First-principles data

PET-MAD-S 1.6 (machine-learned potential) run on WMoC [I-4m2] finished: energy of formation = -0.02 eV/atom
DFT-r2SCAN run on TlFeBr2F [I4/mmm] finished: energy of formation = -1.24 eV/atom
DFT-r2SCAN run on Ac2Cu [R-3m] finished: energy of formation = -0.07 eV/atom
DFT-r2SCAN run on LaPt2Be [P6222] finished: energy of formation = -1.02 eV/atom
DFT-PBEsol run on Si4Ge3C [P-43m] finished: energy of formation = 0.22 eV/atom
DFT-r2SCAN run on CaRhIn5 [P4/mmm] finished: energy of formation = -0.47 eV/atom
DFT-r2SCAN run on barium metaantimonate (BaSb2O6) [P-31m] finished: energy of formation = -2.08 eV/atom
DFT-r2SCAN run on CsTaWO6 [P41] finished: energy of formation = -2.73 eV/atom
DFT-r2SCAN run on SrReO3 [Pm-3m] finished: energy of formation = -2.32 eV/atom
DFT-r2SCAN run on Ti3Rh5 [P21/m] finished: energy of formation = -0.83 eV/atom
DFT-r2SCAN run on Sc3Be8P8 [P-3m1] finished: energy of formation = -0.77 eV/atom
r²SCAN+rVV10 run on Lu3Al2 [P4/mbm] finished: energy of formation = -0.34 eV/atom
HSE06+D3 run on Cd2SeBr2 [I-4m2] finished: energy of formation = -0.82 eV/atom
DFT-r2SCAN run on CsRh3Pb3 [R-3m] finished: energy of formation = 0.13 eV/atom
DFT-r2SCAN run on aluminium orthovanadate (AlVO4) [P21/c] finished: energy of formation = -2.82 eV/atom
DFT-r2SCAN run on manganese(II) carbodiimide (MnCN2) [F222] finished: energy of formation = -0.26 eV/atom